Task: estimate the r2SCAN meta-GGA result for Zn2AlAsO6 (C2/c) (at 600 K).
Answer: lattice thermal conductivity κL in the a direction 4.3 W/mK, κL,b 5.2 W/mK and lattice part of the thermal conductivity along c 6.4 W/mK

Task: estimate the r2SCAN meta-GGA result for MgTiN2 (Pnma) (at 600 kelvin).
Answer: lattice thermal conductivity κL 9.7 W/mK, κL (isotopically pure) 9.8 W/mK, lattice thermal conductivity of a polycrystal with 100 nm grains 6.7 W/mK, thermal diffusivity of the lattice 3.0 mm²/s, isochoric volumetric heat capacity 3.28 MJ/(m³ K) and heat-capacity-weighted relative anharmonic linewidth (% of phonon frequency) 4.0

Task: estimate the r2SCAN+U result for MgFeInO4 (Imma) (at 600 kelvin).
Answer: lattice thermal conductivity κL in the a direction 8.4 W/mK, κL,b 9.3 W/mK and lattice part of the thermal conductivity along c 8.3 W/mK

Q: What does r2SCAN+U give for BiVO(PO4) (P-1) (at 600 kelvin)?
A: The lattice thermal conductivity κL in the a direction is 2.6 W/mK, the κL,b is 2.8 W/mK and the lattice part of the thermal conductivity along c is 2.7 W/mK.

Q: What does r2SCAN meta-GGA give for Zr2RuPdSb2 (I-42d) (at 600 kelvin)?
A: The lattice thermal conductivity κL is 6.5 W/mK, the κL (isotopically pure) is 6.6 W/mK, the lattice thermal conductivity of a polycrystal with 100 nm grains is 4.7 W/mK, the thermal diffusivity of the lattice is 3.4 mm²/s, the isochoric volumetric heat capacity is 1.93 MJ/(m³ K) and the heat-capacity-weighted relative anharmonic linewidth (% of phonon frequency) is 0.82.

Task: estimate the r2SCAN+rVV10 result for 3R-WSe2 (at 600 kelvin).
Answer: lattice thermal conductivity κL in the a direction 27 W/mK, κL,b 27 W/mK and lattice part of the thermal conductivity along c 1.0 W/mK

Q: What does r2SCAN meta-GGA give for V2C (P-3m1) (at 600 kelvin) (remark: metallic, and in good metals electrons carry most of the heat; by r2SCAN, their part is 30 W/(m K) at 300 K; the lattice part leaves out scattering by electrons, so may be too high)?
A: The lattice thermal conductivity κL in the a direction is 80 W/mK, the κL,b is 80 W/mK and the lattice part of the thermal conductivity along c is 27 W/mK.

Task: estimate the r2SCAN meta-GGA result for Nd3AgSiS7 (P63) (at 600 kelvin).
Answer: lattice thermal conductivity κL in the a direction 0.92 W/mK, κL,b 0.92 W/mK and lattice part of the thermal conductivity along c 1.9 W/mK

Q: What does r2SCAN meta-GGA give for Li2ZnSiO4 (Pmn21) (at 600 K)?
A: The lattice thermal conductivity κL is 6.7 W/mK, the κL (isotopically pure) is 6.8 W/mK, the lattice thermal conductivity of a polycrystal with 100 nm grains is 4.6 W/mK, the thermal diffusivity of the lattice is 1.8 mm²/s, the isochoric volumetric heat capacity is 3.66 MJ/(m³ K) and the heat-capacity-weighted relative anharmonic linewidth (% of phonon frequency) is 2.9.

Q: What does r2SCAN meta-GGA give for NiAlCr4S8 (F-43m) (at 300 kelvin)?
A: The lattice thermal conductivity κL is 14 W/mK, the κL (isotopically pure) is 14 W/mK, the lattice thermal conductivity of a polycrystal with 100 nm grains is 6.5 W/mK, the thermal diffusivity of the lattice is 6.6 mm²/s, the isochoric volumetric heat capacity is 2.08 MJ/(m³ K) and the heat-capacity-weighted relative anharmonic linewidth (% of phonon frequency) is 0.60.

Q: What does r2SCAN meta-GGA give for clinopyroxene ZnSiO3 (C2/c) (at 600 kelvin)?
A: The lattice thermal conductivity κL is 2.2 W/mK, the κL (isotopically pure) is 2.2 W/mK, the lattice thermal conductivity of a polycrystal with 100 nm grains is 2.1 W/mK, the thermal diffusivity of the lattice is 0.68 mm²/s, the isochoric volumetric heat capacity is 3.28 MJ/(m³ K) and the heat-capacity-weighted relative anharmonic linewidth (% of phonon frequency) is 6.3.

Task: estimate the r2SCAN+U+rVV10 result for Mn3PtO8 (R-3m) (at 600 kelvin).
Answer: lattice thermal conductivity κL in the a direction 36 W/mK, κL,b 36 W/mK and lattice part of the thermal conductivity along c 2.3 W/mK

Task: estimate the r2SCAN meta-GGA result for CaMg3O4 (Pmmm) (at 600 kelvin).
Answer: lattice thermal conductivity κL 5.0 W/mK, κL (isotopically pure) 5.1 W/mK, lattice thermal conductivity of a polycrystal with 100 nm grains 4.0 W/mK, thermal diffusivity of the lattice 1.4 mm²/s, isochoric volumetric heat capacity 3.68 MJ/(m³ K) and heat-capacity-weighted relative anharmonic linewidth (% of phonon frequency) 7.5

Q: What does r2SCAN+U give for La4FeGa3O12 (P-1) (at 600 kelvin)?
A: The lattice thermal conductivity κL is 2.5 W/mK, the κL (isotopically pure) is 2.5 W/mK, the lattice thermal conductivity of a polycrystal with 100 nm grains is 2.2 W/mK, the thermal diffusivity of the lattice is 0.78 mm²/s, the isochoric volumetric heat capacity is 3.27 MJ/(m³ K) and the heat-capacity-weighted relative anharmonic linewidth (% of phonon frequency) is 7.0.

Task: estimate the r2SCAN meta-GGA result for RbPbIO6 (P6322) (at 300 K).
Answer: lattice thermal conductivity κL in the a direction 3.5 W/mK, κL,b 3.5 W/mK and lattice part of the thermal conductivity along c 0.85 W/mK

Task: estimate the r2SCAN meta-GGA result for LaTaO4 (P2/c) (at 600 kelvin).
Answer: lattice thermal conductivity κL in the a direction 3.5 W/mK, κL,b 2.6 W/mK and lattice part of the thermal conductivity along c 3.5 W/mK

Task: estimate the r2SCAN+rVV10 result for BaB2Se4 (Cc) (at 600 K).
Answer: lattice thermal conductivity κL in the a direction 0.45 W/mK, κL,b 0.38 W/mK and lattice part of the thermal conductivity along c 0.82 W/mK

Q: What does r2SCAN meta-GGA give for Ba3Mn2S7 (I4/mmm) (at 300 kelvin) (remark: metallic, and in good metals electrons carry most of the heat; the lattice part leaves out scattering by electrons, so may be too high)?
A: The lattice thermal conductivity κL is 0.97 W/mK, the κL (isotopically pure) is 0.98 W/mK, the lattice thermal conductivity of a polycrystal with 100 nm grains is 0.87 W/mK, the thermal diffusivity of the lattice is 0.59 mm²/s, the isochoric volumetric heat capacity is 1.66 MJ/(m³ K) and the heat-capacity-weighted relative anharmonic linewidth (% of phonon frequency) is 6.8.

Q: What does r2SCAN+rVV10 give for CaMg2SbAs (P3m1) (at 600 kelvin)?
A: The lattice thermal conductivity κL in the a direction is 2.3 W/mK, the κL,b is 2.3 W/mK and the lattice part of the thermal conductivity along c is 2.0 W/mK.

Q: What does r2SCAN meta-GGA give for BiO2 (C2/c) (at 300 kelvin)?
A: The lattice thermal conductivity κL is 4.7 W/mK, the κL (isotopically pure) is 4.7 W/mK, the lattice thermal conductivity of a polycrystal with 100 nm grains is 3.3 W/mK, the thermal diffusivity of the lattice is 2.0 mm²/s, the isochoric volumetric heat capacity is 2.37 MJ/(m³ K) and the heat-capacity-weighted relative anharmonic linewidth (% of phonon frequency) is 2.2.

Task: estimate the r2SCAN+rVV10 result for BaCaZnSb2 (Cmc21) (at 600 kelvin).
Answer: lattice thermal conductivity κL 0.99 W/mK, κL (isotopically pure) 0.99 W/mK, lattice thermal conductivity of a polycrystal with 100 nm grains 0.84 W/mK, thermal diffusivity of the lattice 0.75 mm²/s, isochoric volumetric heat capacity 1.32 MJ/(m³ K) and heat-capacity-weighted relative anharmonic linewidth (% of phonon frequency) 3.9

Q: What does r2SCAN+rVV10 give for GaPSe4 (I-4) (at 300 kelvin)?
A: The lattice thermal conductivity κL is 3.5 W/mK, the κL (isotopically pure) is 3.6 W/mK, the lattice thermal conductivity of a polycrystal with 100 nm grains is 2.3 W/mK, the thermal diffusivity of the lattice is 2.4 mm²/s, the isochoric volumetric heat capacity is 1.47 MJ/(m³ K) and the heat-capacity-weighted relative anharmonic linewidth (% of phonon frequency) is 0.93.

Q: What does r2SCAN meta-GGA give for Ba2CuO3 (Immm) (at 600 kelvin)?
A: The lattice thermal conductivity κL is 2.7 W/mK, the κL (isotopically pure) is 2.7 W/mK, the lattice thermal conductivity of a polycrystal with 100 nm grains is 2.1 W/mK, the thermal diffusivity of the lattice is 1.2 mm²/s, the isochoric volumetric heat capacity is 2.36 MJ/(m³ K) and the heat-capacity-weighted relative anharmonic linewidth (% of phonon frequency) is 7.2.

Q: What does r2SCAN meta-GGA give for NdCrOSe2 (C2/m) (at 300 kelvin)?
A: The lattice thermal conductivity κL is 6.5 W/mK, the κL (isotopically pure) is 6.9 W/mK, the lattice thermal conductivity of a polycrystal with 100 nm grains is 4.6 W/mK, the thermal diffusivity of the lattice is 3.2 mm²/s, the isochoric volumetric heat capacity is 2.01 MJ/(m³ K) and the heat-capacity-weighted relative anharmonic linewidth (% of phonon frequency) is 0.84.